Q: What does DFT (r2SCAN) give for a (0001)-oriented surface of calcium zirconate (R-3, no. 148) (Ca-terminated, with 3 O beneath)?
A: The outer atoms move out from slab middle (Ca) is -0.34 Å.

Task: estimate the DFT (r2SCAN) result for a (0001)-oriented surface of NiAs-type chromium monotelluride (P6_3/mmc, no. 194) (terminated by a half layer of Te, with Cr beneath).
Answer: outer atoms move out from slab middle (Te) -0.10 Å

Task: estimate the r2SCAN+rVV10 result for a (110)-oriented surface of Ba9La2S12 (C2/m, no. 12) (S-terminated, with Ba, S, Ba, S and Ba beneath).
Answer: outer atoms move out from slab middle (S) -0.30 Å

Q: What does r2SCAN+U give for the (10-14) surface of ilmenite-type MnSnO3 (R-3) (ending in O over 2 O)?
A: The outer atoms move out from slab middle (O) is -0.04 Å.

Task: estimate the DFT (r2SCAN) result for the (100) surface of Co2FeAl (P4/mmm) (ending in half a plane of Co over FeAl).
Answer: outer atoms move out from slab middle (Co) 0.02 Å

Q: What does r2SCAN+rVV10 give for the (110) surface of C18H30CdN4O6S2 (P-1) (ending in H (out of C3H) over H, H (out of CNH), C (out of CH), H, half a plane of H, H (out of CH), CN (out of CNH), CH, 2 H, OH3, 3 C (out of C3H) and C)?
A: The outer atoms move out from slab middle (H) is 0.01 Å.

Task: estimate the DFT (r2SCAN) result for the (110) surface of VW3 (Fm-3m) (ending in VW3 over VW3).
Answer: outer atoms move out from slab middle (V) -0.07 Å and outer atoms move out from slab middle (W) -0.06 Å

Q: What does DFT (r2SCAN) give for a (100)-oriented surface of Na5VO5 (Pbcm, no. 57) (terminated by a half layer of Na2O2, with 2 O beneath)?
A: The outer atoms move out from slab middle (O) is -0.26 Å and the outer atoms move out from slab middle (Na) is -0.28 Å.

Task: estimate the DFT (r2SCAN) result for the (10-10) surface of HoCuIn (P-62m) (ending in half a plane of HoCuIn over In).
Answer: outer atoms move out from slab middle (Cu) -0.23 Å, outer atoms move out from slab middle (Ho) -0.27 Å and outer atoms move out from slab middle (In) 0.12 Å

Task: estimate the DFT (r2SCAN) result for a (110)-oriented surface of Mg3RhPd2 (P4/mmm, no. 123) (Mg3RhPd2-terminated, with Mg3RhPd2 beneath).
Answer: outer atoms move out from slab middle (Rh) -0.12 Å, outer atoms move out from slab middle (Mg) 0.07 Å and outer atoms move out from slab middle (Pd) -0.14 Å

Task: estimate the DFT (r2SCAN) result for a (010)-oriented surface of Nb6O (C2/m, no. 12) (terminated by a half layer of Nb2O, with 2 Nb beneath).
Answer: outer atoms move out from slab middle (O) -0.16 Å

Q: What does DFT (r2SCAN) give for a (110)-oriented surface of fcc iron (Fm-3m, no. 225) (Fe-terminated, with Fe beneath)?
A: The outer atoms move out from slab middle (Fe) is -0.07 Å.

Q: What does DFT (r2SCAN) give for the (101) surface of SrPt2Sb2 (P4/nmm) (ending in half a plane of Sr over half a plane of Sr and PtSb)?
A: The outer atoms move out from slab middle (Sr) is -0.38 Å.

Task: estimate the DFT (r2SCAN) result for a (001)-oriented surface of Sr2NbO3N (Cmcm, no. 63) (terminated by a half layer of ON, with Sr2NbO2 beneath).
Answer: outer atoms move out from slab middle (N) -0.25 Å and outer atoms move out from slab middle (O) -0.38 Å

Q: What does DFT (r2SCAN) give for a (001)-oriented surface of YGa (Cmcm, no. 63) (YGa-terminated, with YGa beneath)?
A: The outer atoms move out from slab middle (Y) is -0.08 Å and the outer atoms move out from slab middle (Ga) is -0.09 Å.

Q: What does DFT (r2SCAN) give for a (100)-oriented surface of Hf7ZrO16 (P-1, no. 2) (terminated by 2 O, with 2 O and HfZrO2 beneath)?
A: The outer atoms move out from slab middle (O) is 0.02 Å.

Task: estimate the DFT (r2SCAN) result for a (101)-oriented surface of HfAl2Ge (I4/mmm, no. 139) (terminated by a half layer of Ge, with Al beneath).
Answer: outer atoms move out from slab middle (Ge) -0.25 Å

Task: estimate the DFT (r2SCAN) result for the (01-12) surface of Bi2(SO4)3 (R-3) (ending in O over O, O, O and 2 S).
Answer: outer atoms move out from slab middle (O) -0.34 Å

Task: estimate the DFT (r2SCAN) result for a (0001)-oriented surface of BiHfSbO6 (P-31c, no. 163) (terminated by a half layer of Bi, with 3 O beneath).
Answer: outer atoms move out from slab middle (Bi) -0.40 Å

Task: estimate the DFT (r2SCAN) result for the (110) surface of CdPd3O4 (Pm-3n) (ending in half a plane of CdO2 over Pd).
Answer: outer atoms move out from slab middle (Cd) -0.22 Å and outer atoms move out from slab middle (O) -0.12 Å

Q: What does r2SCAN+U+rVV10 give for a (010)-oriented surface of Bi2CoO3(SO4) (Pbcm, no. 57) (BiO-terminated, with 2 O beneath)?
A: The outer atoms move out from slab middle (Bi) is -0.40 Å and the outer atoms move out from slab middle (O) is -0.04 Å.

Task: estimate the DFT (r2SCAN) result for the (101) surface of CdGeN2 (I-42d) (ending in half a plane of N over Cd).
Answer: outer atoms move out from slab middle (N) 0.09 Å

Q: What does DFT (r2SCAN) give for the (100) surface of PdAl (P213) (ending in PdAl over PdAl)?
A: The outer atoms move out from slab middle (Al) is -0.17 Å and the outer atoms move out from slab middle (Pd) is -0.16 Å.

Q: What does DFT (r2SCAN) give for a (0001)-oriented surface of BaPt3 (R-3m, no. 166) (terminated by a half layer of Ba, with Pt beneath)?
A: The outer atoms move out from slab middle (Ba) is -0.43 Å.

Q: What does DFT (r2SCAN) give for a (110)-oriented surface of NiAlCr4S8 (F-43m, no. 216) (terminated by S (out of CrS2), with CrS (out of CrS2), NiAlCr2S4 and CrS2 beneath)?
A: The outer atoms move out from slab middle (S) is -0.01 Å.

Q: What does DFT (r2SCAN) give for a (103)-oriented surface of SrIr2Ge2 (I4/mmm, no. 139) (Ir-terminated, with Ge beneath)?
A: The outer atoms move out from slab middle (Ir) is -0.38 Å.

Q: What does DFT (r2SCAN) give for a (111)-oriented surface of Sr2CaSn5 (Cmcm, no. 63) (Ca-terminated, with Sr beneath)?
A: The outer atoms move out from slab middle (Ca) is -0.57 Å.

Q: What does DFT (r2SCAN) give for a (40-1)-oriented surface of EuCu2Sn2 (C2/m, no. 12) (Cu-terminated, with EuSn2 beneath)?
A: The outer atoms move out from slab middle (Cu) is -0.27 Å.

Q: What does DFT (r2SCAN) give for a (011)-oriented surface of SrAg2 (Imma, no. 74) (SrAg-terminated, with Ag beneath)?
A: The outer atoms move out from slab middle (Ag) is -0.20 Å and the outer atoms move out from slab middle (Sr) is 0.00 Å.

Task: estimate the r2SCAN+U result for the (100) surface of KNa2FeO3 (Pnma) (ending in half a plane of Na4O2 over KFeO).
Answer: outer atoms move out from slab middle (O) -0.12 Å

Task: estimate the DFT (r2SCAN) result for a (100)-oriented surface of Zr4NbGa3 (I4/mcm, no. 140) (Zr-terminated, with Ga beneath).
Answer: outer atoms move out from slab middle (Zr) -0.17 Å

Task: estimate the DFT (r2SCAN) result for a (10-11)-oriented surface of CaCu5-type LaCu5 (terminated by a half layer of Cu, with Cu and LaCu2 beneath).
Answer: outer atoms move out from slab middle (Cu) -0.23 Å